First-principles data

CdAs (Pbca)
functional: PBEsol
cell volume V (16 atoms): 371.2 Å³

trirutile cobalt tantalate
functional: BLYP
cell volume V: 216.5 Å³
number of formula units Z: 2
volume per atom: 12.03 Å³

Ti2Rh (C2/m)
functional: HSE06
cell volume V: 185.6 Å³
number of formula units Z: 4
volume per atom: 15.46 Å³

CaPb2SnTe4 (P4/mmm)
functional: r2SCAN+rVV10
cell volume V (Z = 1): 265.9 Å³
volume per atom: 33.24 Å³

HfTiMoZn (P4mm)
functional: r2SCAN+SOC
cell volume V (Z = 1): 67.77 Å³

KYS2 (R-3m)
functional: WC
cell volume V (hexagonal axes): 300.5 Å³
number of atoms in the cell: 12

ZnCdAl2Cl8 (P1)
functional: LDA
cell volume V: 266.4 Å³
number of formula units Z: 1
volume per atom: 22.20 Å³

In2TeSe (P3m1)
functional: LDA
cell volume V (8 atoms): 243.6 Å³

PdRuF6 (R-3)
functional: SevenNet-0 (machine-learned potential)
cell volume V (hexagonal axes, 24 atoms): 340.4 Å³

1T-zirconium ditelluride (P-3m1)
functional: optPBE-vdW
cell volume V: 95.52 Å³
number of formula units Z: 1
volume per atom: 31.84 Å³

Cs2CaSnBr6 (P4/mmm)
functional: PET-OMAD-S (machine-learned potential)
cell volume V (10 atoms): 372.0 Å³

Mo3Al (Fm-3m)
functional: TM
cell volume V: 243.9 Å³
number of atoms in the cell: 16
volume per atom: 15.24 Å³

PdNi3GeSi3 (Pm)
functional: PET-OMat-S (machine-learned potential)
cell volume V: 106.0 Å³
number of formula units Z: 1

LaIrGa5 (P4/mmm)
functional: r²SCAN
cell volume V: 136.5 Å³
number of atoms in the cell: 7

La2SnSe (R-3m)
functional: optB88-vdW
cell volume V (hexagonal axes): 390.9 Å³
number of formula units Z: 3
volume per atom: 32.57 Å³

thallium bismuth selenide (R-3m)
functional: optB86b-vdW
cell volume V (hexagonal axes, Z = 3): 356.9 Å³
volume per atom: 29.74 Å³